DFT results

r²SCAN predicts that LuTaN2 in R3m, no. 160 has a conventional cell volume (hexagonal axes, Z = 3) of 140.6 Å³. SevenNet-l3i5+D3(BJ) (machine-learned potential) predicts that WMoSe4 in P-6m2, no. 187 has a cell volume of 120.1 Å³ and a number of formula units Z of 1. MACE-MPA-0 (machine-learned potential) predicts that La2Cd2Ge in Cmcm, no. 63 has a unit cell volume of 570.4 Å³ and a number of formula units Z of 4. GGA-PBEsol predicts that WVC2 in R-3m has a cell volume V (hexagonal axes) of 114.3 Å³ and a number of formula units Z of 3. r²SCAN predicts that TiMnAs2 in P-3m1, no. 164 has a cell volume (4 atoms) of 69.76 Å³ and a volume per atom of 17.44 Å³. GGA-PBEsol gives SnO2 (stannic oxide) in Fd-3m, no. 227 a cell volume of 691.8 Å³ and a number of atoms in the cell of 24. r²SCAN gives Mg2Cd2ZnHgTe6 in C2 a conventional cell volume of 806.2 Å³, a number of atoms in the cell of 24 and a volume per atom of 33.59 Å³. r2SCAN+rVV10 gives Sr3BiO3Cl3 in Pnma, no. 62 a cell volume (40 atoms) of 871.6 Å³. r²SCAN gives Li4SnGeO6 in C2 a unit-cell volume (24 atoms) of 220.6 Å³. GGA-PBE predicts that fluorite CdF2 in Fm-3m has a unit cell volume (12 atoms) of 164.7 Å³ and a volume per atom of 13.73 Å³. r²SCAN gives ScZrRuIn in P4mm a unit-cell volume (Z = 1) of 77.96 Å³. GGA-PBE gives cubic boron arsenide in F-43m, no. 216 a cell volume V (8 atoms) of 112.1 Å³.